Calculated properties

formula; space group; theory; result; experimental value
HfNb4S8; P63/mmc; r2SCAN; "energy above hull (E_hull) 0.0 meV atom⁻¹; cohesive energy per atom 5.75 eV atom⁻¹; volumetric mass density 5.41 g cm⁻³; E_form (SOC) -1.460 eV atom⁻¹"; -
ZnBa2Sb2; Cmc21, no. 36; r²SCAN+rVV10; "energy above hull (E_hull) 61 meV atom⁻¹; cohesive energy per atom 3.36 eV atom⁻¹; volumetric mass density 5.39 g cm⁻³; E_form (SOC) -1.016 eV atom⁻¹"; -
NbMnFeSi; F-43m; r2SCAN; "energy above hull (E_hull) 191 meV atom⁻¹; cohesive energy per atom 5.01 eV atom⁻¹; volumetric mass density 7.89 g cm⁻³"; -
Cs2KMoF6; Fm-3m; r²SCAN+U; "energy above hull (E_hull) 0.0 meV atom⁻¹; volumetric mass density 4.36 g cm⁻³"; density = 4.32 g/cm³ (elpasolite, powder)
CuSeO4; C2221; r2SCAN; "energy above hull (E_hull) 54 meV atom⁻¹; cohesive energy per atom 3.60 eV atom⁻¹; volumetric mass density 4.09 g cm⁻³"; -
TlZnAlF6; Imma; r2SCAN; "energy above hull (E_hull) 8 meV atom⁻¹; cohesive energy per atom 4.43 eV atom⁻¹; volumetric mass density 5.43 g cm⁻³; E_form (SOC) -3.023 eV atom⁻¹"; -
AuCaF6; P-1, no. 2; r2SCAN; "energy above hull (E_hull) 67 meV atom⁻¹; cohesive energy per atom 3.58 eV atom⁻¹; volumetric mass density 5.18 g cm⁻³; E_form (SOC) -2.255 eV atom⁻¹"; -
NaTl2Br3; Immm; r²SCAN+rVV10; "energy above hull (E_hull) 37 meV atom⁻¹; cohesive energy per atom 2.91 eV atom⁻¹; volumetric mass density 5.73 g cm⁻³; E_form (SOC) -1.143 eV atom⁻¹"; -
SnP2O6; C2/c; r2SCAN; "energy above hull (E_hull) 69 meV atom⁻¹; cohesive energy per atom 5.08 eV atom⁻¹; volumetric mass density 3.10 g cm⁻³; E_form (SOC) -2.063 eV atom⁻¹"; SnP2O6 (amorphous): density = 3.38 g/cm³ (296 K)
PdAcCsO3; C2/m, no. 12; r2SCAN; "energy above hull (E_hull) 0.0 meV atom⁻¹; cohesive energy per atom 4.93 eV atom⁻¹; volumetric mass density 7.53 g cm⁻³; E_form (SOC) -2.125 eV atom⁻¹"; -
Mn2P4O13; C2/c, no. 15; r²SCAN+U+rVV10; "energy above hull (E_hull) 9 meV atom⁻¹; volumetric mass density 3.01 g cm⁻³"; -
MgSrSi2P4; I-4, no. 82; r2SCAN; "energy above hull (E_hull) 85 meV atom⁻¹; cohesive energy per atom 3.90 eV atom⁻¹; volumetric mass density 2.80 g cm⁻³"; -